First-principles data

| Formula | Space group | Method | Result |
|---|---|---|---|
| SrCa2Rh | Pnma | r2SCAN | elastic constant (C44) 6.7 GPa; elastic constant (C55) 17.7 GPa; elastic constant (C66) 21.9 GPa |
| Cr4V2O9 | P-3c1 | r2SCAN+U | elastic constant (C11) 357 GPa; elastic constant (C12) 161 GPa; elastic constant (C13) 172 GPa; elastic constant (C33) 352 GPa; elastic constant (C44) 92.8 GPa; elastic constant (C14) -8.1 GPa |
| C6H6KNaO7 | P-1 | r2SCAN+rVV10 | elastic constant (C44) 17.6 GPa; elastic constant (C55) 20.9 GPa; elastic constant (C66) 24.0 GPa; elastic constant (C14) 12.1 GPa; elastic constant (C15) 9.1 GPa; elastic constant (C16) 14.8 GPa |
| Y5MgCu4 | P4/mmm | r2SCAN | elastic constant (C11) 107 GPa; elastic constant (C12) 46.0 GPa; elastic constant (C13) 44.8 GPa; elastic constant (C33) 84.7 GPa; elastic constant (C44) 37.1 GPa; elastic constant (C66) 33.2 GPa |
| AgNbS3 | Cmcm | r2SCAN | elastic constant (C11) 177 GPa; elastic constant (C12) 39.4 GPa; elastic constant (C13) 48.2 GPa; elastic constant (C22) 110 GPa; elastic constant (C23) 72.7 GPa; elastic constant (C33) 232 GPa |
| titanium(III) sulfide | C2/m | r2SCAN | elastic constant (C11) 177 GPa; elastic constant (C12) 37.6 GPa; elastic constant (C13) 48.9 GPa; elastic constant (C22) 170 GPa; elastic constant (C23) 48.4 GPa; elastic constant (C33) 151 GPa |
| TiNi5Al2 | I4/mmm | r2SCAN | elastic constant (C11) 276 GPa; elastic constant (C12) 124 GPa; elastic constant (C13) 174 GPa; elastic constant (C33) 230 GPa; elastic constant (C44) 143 GPa; elastic constant (C66) 119 GPa |
| BaAsF5 | Pbcm | r2SCAN | elastic constant (C11) 45.7 GPa; elastic constant (C12) 14.2 GPa; elastic constant (C13) 19.8 GPa; elastic constant (C22) 40.2 GPa; elastic constant (C23) 15.1 GPa; elastic constant (C33) 57.7 GPa |
| C14H18Cl2N6O6Pd | P-1 | r2SCAN+rVV10 | elastic constant (C24) -2.6 GPa; elastic constant (C25) -0.6 GPa; elastic constant (C26) 1.8 GPa; elastic constant (C34) 1.5 GPa; elastic constant (C35) 1.9 GPa; elastic constant (C36) -1.7 GPa |
| MgZnO2 | Pmc21 | r2SCAN | elastic constant (C44) 46.7 GPa; elastic constant (C55) 46.5 GPa; elastic constant (C66) 45.1 GPa |
| Y2MnScS6 | P21/c | r2SCAN | elastic constant (C44) 50.6 GPa; elastic constant (C55) 21.3 GPa; elastic constant (C66) 44.9 GPa; elastic constant (C15) 5.8 GPa; elastic constant (C25) 3.1 GPa; elastic constant (C35) 0.0 GPa |
| SrPdPt2O6 | Cmmm | r2SCAN | elastic constant (C11) 366 GPa; elastic constant (C12) 174 GPa; elastic constant (C13) 100 GPa; elastic constant (C22) 303 GPa; elastic constant (C23) 129 GPa; elastic constant (C33) 291 GPa |
| V5MoSb2 | P-4m2 | r2SCAN | elastic constant (C11) 369 GPa; elastic constant (C12) 111 GPa; elastic constant (C13) 112 GPa; elastic constant (C33) 359 GPa; elastic constant (C44) 80.8 GPa; elastic constant (C66) 89.1 GPa |
| AgBiSnSe4 | Imma | r2SCAN+rVV10 | elastic constant (C11) 79.3 GPa; elastic constant (C12) 38.9 GPa; elastic constant (C13) 49.4 GPa; elastic constant (C22) 78.7 GPa; elastic constant (C23) 52.1 GPa; elastic constant (C33) 61.9 GPa |
| SrLa3In2 | Pmm2 | r2SCAN | elastic constant (C11) 69.6 GPa; elastic constant (C12) 17.7 GPa; elastic constant (C13) 35.0 GPa; elastic constant (C22) 70.2 GPa; elastic constant (C23) 16.1 GPa; elastic constant (C33) 69.9 GPa |
| BiAu3O6 | C2/m | r2SCAN | elastic constant (C11) 165 GPa; elastic constant (C12) 90.1 GPa; elastic constant (C13) 97.3 GPa; elastic constant (C22) 244 GPa; elastic constant (C23) 76.3 GPa; elastic constant (C33) 107 GPa |
| MoCoB | Pnma | r2SCAN | elastic constant (C11) 555 GPa; elastic constant (C12) 252 GPa; elastic constant (C13) 174 GPa; elastic constant (C22) 513 GPa; elastic constant (C23) 222 GPa; elastic constant (C33) 592 GPa |
| AgNiF6 | R-3 | r2SCAN+U | elastic constant (C15) -10.2 GPa |
| Rb3BAs2 | C2/c | r2SCAN+rVV10 | elastic constant (C46) 1.9 GPa |